DFT results

Ca2AuP (R3m); PBEsol; volume of the unit cell (hexagonal axes): 310.9 Å³; number of atoms in the cell: 12
C3Hf4Tl2 (No. 12); r2SCAN; volume of the unit cell (Z = 2): 294.5 Å³
Cu2SSnTe2 (No. 156); MACE-MPA-0 (machine-learned potential); volume of the unit cell: 131.0 Å³; number of formula units Z: 1
Al6Hg4Te13 (No. 217); r2SCAN+rVV10; volume of the unit cell: 1718 Å³; number of formula units Z: 2
TaPd4Au3 (C2/m); r2SCAN; volume of the unit cell (Z = 2): 255.7 Å³; volume per atom: 15.98 Å³
Br3Cl3Cs2Pb2 (No. 115); PBEsol; volume of the unit cell: 380.5 Å³; number of formula units Z: 1
Bi2O2Te (No. 139); r2SCAN+rVV10; volume of the unit cell: 200.3 Å³; number of formula units Z: 2
Ti3AlC2 (P63/mmc); r2SCAN-L; volume of the unit cell (Z = 2): 151.6 Å³
Au3P2 (P-4m2); BEEF-vdW; volume of the unit cell (Z = 1): 95.15 Å³; volume per atom: 19.03 Å³
GaMn2Pt5 (No. 55); r2SCAN; volume of the unit cell (16 atoms): 237.6 Å³
CdSc2Te4 (No. 227); r2SCAN+rVV10; volume of the unit cell (56 atoms): 1771 Å³
HfSiO4 (I41/amd); r2SCAN0; volume of the unit cell (24 atoms): 255.4 Å³
BN (No. 194); PBEsol; volume of the unit cell: 21.39 Å³; number of formula units Z: 2
Lu3Ni2Pd (No. 123); MACE-MPA-0 (machine-learned potential); volume of the unit cell: 113.5 Å³; number of atoms in the cell: 6
AgCs2I6In (No. 225); PBEsol; volume of the unit cell: 1604 Å³; number of atoms in the cell: 40
Ca3MnReS7 (No. 107); PBEsol; volume of the unit cell (Z = 2): 499.2 Å³; volume per atom: 20.80 Å³
B7HOs6 (No. 194); r2SCAN; volume of the unit cell (Z = 2): 265.2 Å³
Ir2B3 (P63/mmc); r2SCAN+rVV10; volume of the unit cell (10 atoms): 100.9 Å³; volume per atom: 10.09 Å³
Li2MgCd (Fm-3m); LAK; volume of the unit cell: 309.8 Å³; number of formula units Z: 4; volume per atom: 19.37 Å³
Li2NaS6Y3 (No. 12); PET-OMat-S (machine-learned potential); volume of the unit cell (Z = 2): 512.1 Å³; volume per atom: 21.34 Å³
WI2F6 (Fmm2); optB86b-vdW; volume of the unit cell (Z = 4): 777.2 Å³
BaCd4Pt2 (No. 136); r2SCAN; volume of the unit cell: 317.7 Å³; number of formula units Z: 2
Zn8S6TeSe (Pm); Stillinger-Weber (force field); volume of the unit cell: 342.7 Å³; number of atoms in the cell: 16; volume per atom: 21.42 Å³
CoTa2W (No. 225); PBE; volume of the unit cell (16 atoms): 254.4 Å³
AlIn2NP2 (No. 119); r2SCAN; volume of the unit cell: 243.5 Å³; number of formula units Z: 2
YNiLiSi2 (I-4m2); optB86b-vdW; volume of the unit cell: 155.2 Å³; number of atoms in the cell: 10; volume per atom: 15.52 Å³
ILuO (No. 129); PBE; volume of the unit cell (Z = 2): 155.6 Å³
CdCsNaO2 (No. 12); PBEsol; volume of the unit cell: 383.3 Å³; number of atoms in the cell: 20; volume per atom: 19.17 Å³
Zn2SnSiP4 (C2); HSE06; volume of the unit cell (16 atoms): 333.2 Å³; volume per atom: 20.82 Å³
Hf5Te4 (No. 87); PBEsol; volume of the unit cell (Z = 2): 421.4 Å³
IrSi4Ti3 (No. 6); LDA; volume of the unit cell (Z = 1): 110.4 Å³
CMgNOTi2 (No. 129); r2SCAN; volume of the unit cell (12 atoms): 116.6 Å³